| formula | method | remark | result |
|---|---|---|---|
| interface of LaAlₓLu₁₋ₓO₃ (x = 0.25) with Ba₀.₅Ca₀.₅Sn₀.₇₅Ti₀.₂₅O₃ on KTaO₃(001) | a dielectric-dependent hybrid + SOC | - | valence band discontinuity ΔEv (positive if higher in the first layer) 1.041 eV; calculated band gap of the first layer 6.352 eV; calculated band gap of the second layer 5.055 eV |
| β-AlIn0.5Ga0.5O3/β-Ga2O3 on β-Ga2O3(001) | a dielectric-dependent hybrid + SOC | this method failed a lab check: barrier for holes | valence band discontinuity ΔEv (positive if higher in the first layer) 0.0650 eV |
| β-Al1.25Ga0.75O3/β-Al0.5Ga1.5O3 on β-Al0.5Ga1.5O3(010) | a dielectric-dependent hybrid + SOC | this method failed a lab check: barrier for holes | valence band discontinuity ΔEv (positive if higher in the first layer) -0.119 eV |
| interface of β-AlₓIn₁₋ₓGaO₃ (x = 0.75) with β-Al₁.₅In₀.₂₅Ga₀.₂₅O₃ on β-Al₀.₅Ga₁.₅O₃(001) | a dielectric-dependent hybrid + SOC | this method failed a lab check: barrier for holes | valence band discontinuity ΔEv (positive if higher in the first layer) 0.258 eV |
| interface of BiGaO₃ with KTaO₃ on BiGaO₃(001) | a dielectric-dependent hybrid + SOC | - | valence band discontinuity ΔEv (positive if higher in the first layer) 0.981 eV; calculated band gap of the first layer 3.294 eV; calculated band gap of the second layer 3.871 eV |
| interface of Zn₀.₁₂₅Mg₀.₈₇₅S₀.₈₇₅Se₀.₁₂₅ with Ge₁₋ₓSnₓ (x = 0.0625) on GaAs(110) | HSE06 + SOC | - | valence band discontinuity ΔEv (positive if higher in the first layer) -3.095 eV; calculated band gap of the first layer 4.014 eV; calculated band gap of the second layer 0.483 eV |
| interface of GaAs with ZnₓMg₁₋ₓS (x = 0.25) on GaAs(110) | HSE06 + SOC | - | valence band discontinuity ΔEv (positive if higher in the first layer) 2.375 eV; calculated band gap of the first layer 1.304 eV; calculated band gap of the second layer 3.978 eV |
| interface of AlₓGa₁₋ₓN (x = 0.25) with AlₓGa₁₋ₓN (x = 0.125) on AlN(0001) | HSE06 + SOC | this method failed a lab check: barrier for holes | valence band discontinuity ΔEv (positive if higher in the first layer) -0.118 eV |
| interface of β-AlₓIn₁₋ₓGaO₃ (x = 0.5) with β-(AlₓIn₁₋ₓ)₂O₃ (x = 0.75) on β-Al₁.₅In₀.₅O₃(010) | a dielectric-dependent hybrid + SOC | this method failed a lab check: barrier for holes | valence band discontinuity ΔEv (positive if higher in the first layer) 0.489 eV |
| interface of AlAs₁₋ₓSbₓ (x = 0.1875) with InₓAl₁₋ₓAs (x = 0.5625) on AlAs₀.₈₁₂₅Sb₀.₁₈₇₅(001) | HSE06 + SOC | - | valence band discontinuity ΔEv (positive if higher in the first layer) -0.118 eV; calculated band gap of the first layer 1.649 eV; calculated band gap of the second layer 1.337 eV |
| interface of InₓAl₁₋ₓN (x = 0.25) with In₀.₂₅Al₀.₆₂₅Ga₀.₁₂₅N on GaN(0001) | HSE06 + SOC | this method failed a lab check: barrier for holes | valence band discontinuity ΔEv (positive if higher in the first layer) -0.099 eV |
| interface of BaTiO₃ with PbHfₓSn₁₋ₓO₃ (x = 0.75) on BiScO₃(001) | a dielectric-dependent hybrid + SOC | - | valence band discontinuity ΔEv (positive if higher in the first layer) -0.423 eV; calculated band gap of the first layer 3.139 eV; calculated band gap of the second layer 3.091 eV |
| interface of β-Al₁.₅In₀.₂₅Ga₀.₂₅O₃ with β-Al₀.₇₅In₀.₅Ga₀.₇₅O₃ on β-Ga₂O₃(010) | a dielectric-dependent hybrid + SOC | this method failed a lab check: barrier for holes | valence band discontinuity ΔEv (positive if higher in the first layer) -0.217 eV |
| Al0.875Ga0.125N/GaN on GaN(0001) | HSE06 + SOC | this method failed a lab check: barrier for holes | valence band discontinuity ΔEv (positive if higher in the first layer) -0.474 eV |
| interface of PbTiO₃ with SrTiₓGe₁₋ₓO₃ (x = 0.25) on SrTiO₃(001) | a dielectric-dependent hybrid + SOC | - | valence band discontinuity ΔEv (positive if higher in the first layer) 1.034 eV; calculated band gap of the first layer 2.410 eV; calculated band gap of the second layer 4.123 eV |
| interface of β-AlInₓGa₁₋ₓO₃ (x = 0.25) with β-Al₁.₂₅In₀.₅Ga₀.₂₅O₃ on β-Al₁.₂₅In₀.₅Ga₀.₂₅O₃(001) | a dielectric-dependent hybrid + SOC | this method failed a lab check: barrier for holes | valence band discontinuity ΔEv (positive if higher in the first layer) 0.036 eV |
| interface of Ge with AlAs₁₋ₓPₓ (x = 0.3125) on Ge(110) | HSE06 + SOC | - | valence band discontinuity ΔEv (positive if higher in the first layer) 1.358 eV; calculated band gap of the first layer 0.716 eV; calculated band gap of the second layer 1.984 eV |
| interface of AlAs with ZnₓMg₁₋ₓS (x = 0.25) on Ge(110) | HSE06 + SOC | - | valence band discontinuity ΔEv (positive if higher in the first layer) 2.00 eV; calculated band gap of the first layer 1.97 eV; calculated band gap of the second layer 3.98 eV |
| β-Al0.25In0.25Ga1.5O3/β-Al1.5In0.5O3 on β-Ga2O3(010) | a dielectric-dependent hybrid + SOC | this method failed a lab check: barrier for holes | valence band discontinuity ΔEv (positive if higher in the first layer) 0.256 eV |
| K0.5Na0.5Ta0.5Sb0.5O3/PbTiO3 on KNb0.5Sb0.5O3(001) | a dielectric-dependent hybrid + SOC | - | valence band discontinuity ΔEv (positive if higher in the first layer) -1.58 eV; calculated band gap of the first layer 5.19 eV; calculated band gap of the second layer 2.38 eV |
| interface of β-AlₓIn₁₋ₓGaO₃ (x = 0.75) with β-Al₀.₇₅In₀.₅Ga₀.₇₅O₃ on β-Ga₂O₃(001) | a dielectric-dependent hybrid + SOC | this method failed a lab check: barrier for holes | valence band discontinuity ΔEv (positive if higher in the first layer) -0.154 eV |
| interface of SrSnO₃ with AgTaO₃ on AgTaO₃(001) | a dielectric-dependent hybrid + SOC | - | valence band discontinuity ΔEv (positive if higher in the first layer) -1.23 eV; calculated band gap of the first layer 4.67 eV; calculated band gap of the second layer 3.32 eV |